AlNi₂Mo (P4/mmm) by MACE-MPA-0 (machine-learned potential) -> C44 135.5 GPa, ν_VRH 0.314, isotropic aggregate V_P 6.394 km s⁻¹, transverse sound velocity v_t of the polycrystalline aggregate 3.328 km s⁻¹, Debye temperature from elastic constants 477.6 K
Ga₂GeO₄ (Ama2), evaluated at temperature T = 300 K by r²SCAN -> a-axis lattice thermal conductivity of a single 100 nm grain 2.4 W/(m K), b-axis lattice thermal conductivity of a single 100 nm grain 2.5 W/(m K), lattice thermal conductivity κ_L of an individual 100 nm crystallite along the c axis 4.1 W/(m K)
anhydrite (CaSO₄) (Cmcm), evaluated at temperature T = 600 K by r²SCAN -> third-order anharmonic force in classically sampled thermal configurations as a percent of the harmonic force 18
SnVZr (I4/mmm) by r2SCAN+SOC -> enthalpy of formation -0.34 eV/atom
CoAcKO₄ (P2₁/m) by r2SCAN+U shifted to the HSE06 gap -> n at 589 nm along the indicatrix axis 4° from the crystallographic c axis 1.85, principal refractive index at 589 nm (4° from b) 1.86, refractive index at 589 nm normal to the bc plane 1.98
Sb3Se4 (C2/m) by r2SCAN+rVV10 -> bare intraband plasma frequency ħω_p 2.25 eV, lowest bare plasma energy over all polarisations 0.92 eV, ħω of the lowest plasmon 18.01 eV, solar-weighted absorptance of an optically thick sample 42 %, luminous transmittance of a 10 nm thick film 15 %, bandwidth of hyperbolic dispersion 0.03 eV
cubic CoSi (110) deposited on monoclinic Lu₂WO₆ (001) by r2SCAN+rVV10 -> minimum distance across the interface d_min 1.66 angstrom, interface dipole potential step ΔV 1.11 eV
Al₄CoFe₄Si (Pm) by r²SCAN -> enthalpy of formation -0.27 eV/atom